First-principles data

We ran DFT-r2SCAN on LiNiPaS3 (No. 11) and found that its band centre from the valence band top (filled shells, S 3p) is -4.09 eV. We ran DFT-PBEsol on AuO4P (No. 15) (remark: without LO-TO splitting) and found that its top optical phonon is 1059 cm-1. When Hf2N3Sn3Ti4 (No. 15) is calculated with DFT-r2SCAN, the mean Bader basin volume (Hf) is 13.5 Å³, the mean Bader basin volume (Ti) is 10.3 Å³, the mean Bader basin volume (Sn) is 25.5 Å³ and the mean Bader basin volume (N) is 12.2 Å³. We ran DFT-r2SCAN on the (111) surface of SrLaTiMoO6 (Pmmm) and found that its surface energy is 1.33 J/m2. We ran r²SCAN+U on F6K2MgNi (No. 123) and found that its mean electron mass is 4.40 m_e. When Ca3S4Sb2Te2 (No. 166) is calculated with r²SCAN shifted to the HSE06 gap + SOC, the theoretical onset above band gap is 0.07 eV, the onset of direct absorption at 10 per μm is 1.99 eV, the direct absorption at 589 nm is 16 per μm and the efficiency of an ideal solar cell 0.5 μm thick by direct absorption is 30.6 %. We ran DFT-r2SCAN on Na4O5Pa (No. 87) and found that its mean Bader basin volume (Na) is 8.1 Å³, its mean Bader basin volume (Pa) is 15.7 Å³ and its mean Bader basin volume (O) is 16.9 Å³. When Ba2HfZrO6 (P4/mmm) is calculated with DFT (LDA), the theoretical smallest direct gap is 3.242 eV. We ran DFT-PBEsol on Al2Co5 (No. 166) and found that its bulk modulus is 199 GPa. When In8O8Pt (No. 225) is calculated with DFT-r2SCAN, the rms displacement along one axis at 298 K (Pt) is 0.063 Å, the rms displacement along one axis at 298 K (In) is 0.076 Å and the rms displacement along one axis at 298 K (O) is 0.083 Å. When CoGaMn2 (No. 44) (at 600 K) is calculated with DFT-r2SCAN (remark: metallic, and in good metals electrons carry most of the heat; the lattice part leaves out scattering by electrons, so may be too high), the lattice thermal conductivity (a) is 7.9 W/(m K), the lattice thermal conductivity (b) is 7.1 W/(m K) and the lattice thermal conductivity (c) is 6.0 W/(m K). When chromium incorporated on the antimony sublattice (CrSb) in kyawthuite (BiO4Sb) (in the growth that favours it most) is calculated with r²SCAN with HSE06 band edges, the formation energy with Fermi level in mid gap is 1.50 eV. We ran DFT-r2SCAN on CuNi3O6 (No. 65) and found that its mean absorption of a small sphere in water from 400 to 700 nm is 18.9 μm² per μm³. When Ca4Bi2O (I4/mmm) (+0.5% uniaxial strain along [100]) is calculated with DFT-PBEsol, the mean electron mass is 0.20 m_e. When C14H24Si2 (No. 12) is calculated with r²SCAN+rVV10, the distance to the next valence band is 0.15 eV. When P2SSeTe2 (No. 2) is calculated with EV93, the hole mass (harmonic mean over directions) is 0.259 m_e.